Q: What does r2SCAN+SOC give for Cu2InAlS4 (space group No. 82)?
A: The valence-band split-off energy is 0.058 eV, the valence-band spin splitting is 0.00 meV, the spin-splitting parameter α of the valence band is 0.07 eV Å and the spin splitting Δ_CB is 0.00 meV.

In experiments on PbFe2(AsO4)2(OH)2 (carminite, Cccm), the density is 5.22 g/cm³ (natural mineral, minor P and S).
Q: What does r2SCAN+U give for mawbyite (PbFe2(AsO4)2(OH)2)?
A: The energy above the hull (EAH) is 6 meV atom⁻¹, the density is 5.30 g/cm³ and the energy of formation including the spin-orbit interaction is -1.465 eV atom⁻¹.